{"formula": "CoIn2NiSb2", "sg": "R3m", "xc": "DFT (PBEsol)", "volume of the unit cell (hexagonal axes, 18 atoms) [Å³]": 347.8}
{"formula": "Co5NiCu10", "sg": "Amm2", "xc": "DFT (PBEsol)", "volume of the unit cell [Å³]": 352.5, "number of atoms in the cell": 32}
{"formula": "CsNO2", "sg": "Cm", "xc": "DFT (LDA)", "volume of the unit cell [Å³]": 167.7, "number of formula units Z": 2}
{"formula": "BiPd2Sc", "sg": "I4/mmm", "xc": "r2SCAN+rVV10", "volume of the unit cell [Å³]": 147.7, "number of atoms in the cell": 8}
{"formula": "AlCs2F6In", "sg": "Fm-3m", "xc": "DFT (r2SCAN)", "volume of the unit cell [Å³]": 731.2, "number of formula units Z": 4}
{"formula": "O6PbSrZr2", "sg": "P4/mmm", "xc": "DFT (PBE)", "volume of the unit cell [Å³]": 145.9, "number of formula units Z": 1}
{"formula": "Cs2MnI6", "sg": "Fm-3m", "xc": "PET-OMat-S (machine-learned potential)", "volume of the unit cell (Z = 4) [Å³]": 1609}
{"formula": "GaAlSe3", "sg": "Cm", "xc": "MACE-MPA-0 (machine-learned potential)", "volume of the unit cell (Z = 4) [Å³]": 464.9}
{"formula": "Ni2PdPtSi4", "sg": "Pm", "xc": "DFT (PBE)", "volume of the unit cell [Å³]": 110.4, "number of atoms in the cell": 8, "volume per atom [Å³]": 13.80}
{"formula": "BiPtY", "sg": "F-43m", "xc": "DFT (r2SCAN)", "volume of the unit cell [Å³]": 301.3, "number of atoms in the cell": 12, "volume per atom [Å³]": 25.11}
{"formula": "STa", "sg": "Cm", "xc": "hybrid DFT (HSE06)", "volume of the unit cell (8 atoms) [Å³]": 129.2, "volume per atom [Å³]": 16.15}
{"formula": "NaAuC2", "sg": "P4/mmm", "xc": "DFT (PBEsol)", "volume of the unit cell (Z = 1) [Å³]": 71.92}
{"formula": "HgNaSb", "sg": "P63mc", "xc": "DFT (r2SCAN)", "volume of the unit cell [Å³]": 157.0, "number of atoms in the cell": 6, "volume per atom [Å³]": 26.17}
{"formula": "CsBaAu3", "sg": "Cmcm", "xc": "DFT (PBEsol)", "volume of the unit cell [Å³]": 618.0, "number of formula units Z": 4}
{"formula": "Sr2Pd6ZnSi", "sg": "C2/m", "xc": "DFT (r2SCAN)", "volume of the unit cell [Å³]": 405.6, "number of atoms in the cell": 20}
{"formula": "ordered Na0.5Li0.5VS2", "sg": "P-3m1", "xc": "hybrid DFT (HSE06)", "volume of the unit cell [Å³]": 120.3, "number of atoms in the cell": 8}